Calculated properties

Formula  Symmetry  Theory  Elastic constant C11 [GPa]  Elastic constant C12 [GPa]  Elastic constant C13 [GPa]  Elastic constant C22 [GPa]  Elastic constant C23 [GPa]  Elastic constant C33 [GPa]
orthorhombic Zr11VO24  Pmm2  r2SCAN+U and HSE06  353  232  80.3  364  85.2  281